Computed values

Task: estimate the DFT (r2SCAN) result for Pt2Hf7N6 (space group R-3m).
Answer: conventional cell volume (hexagonal axes) 581.9 Å³ and number of atoms in the cell 45